Simulation summary

formula, symmetry, functional, remark, total magnetic moment per formula unit [μ_B]
MnAl2O4 spinel, Fd-3m, HSE, not the ground state, 5.00
Ruddlesden–Popper Ba₃Sn₂O₇, -, HSE, -, 0.00
rhombohedral Ba₂SrB₆S₁₂, "R3̄, #148", r²SCAN, -, 0.00
orthorhombic BaLuO₂Cl, "Cmcm, #63", r²SCAN, -, 0.00
V6GaBi, Pm-3, r²SCAN, -, 0.00
orthorhombic FeSb₂ (iron diantimonide), "Pnnm, #58", r²SCAN, -, 0.00
MnVO4, Cmmm, GGA-PBE, -, 3.12
tetragonal TmNi₂Si₂, "I4/mmm, #139", GGA-PBE, other calculations of this phase find no net moment, 1.42
orthorhombic K₂CrCl₄ (potassium tetrachlorochromate(II)), "Cmce, #64", r2SCAN+U, the magnetic order is undecided, 4.00
trigonal CoSb₂O₆ (cobalt antimonate), "P3̄1m, #162", LDA, other calculations of this phase find no net moment, 3.00
tetragonal CoCu₂Sn, "P4mm, #99", GGA-PBEsol, another spin order may be lower, 0.74
tetragonal Sr₂LuNbO₆, "I4/m, #87", r²SCAN, -, 0.00